Computed values

According to r2SCAN and r2SCAN+rVV10, orthorhombic Pd3K2Se4 (Fddd) has an electronic dielectric constant of 7.82, an ionic dielectric constant ε_ion of 3.58, an optical index n of 2.80, a birefringence Δn of 0.267, an electronic zero-frequency reflectivity R(0) of 0.224 and a clamped-ion polarisability of 37.0 Å³ per formula unit.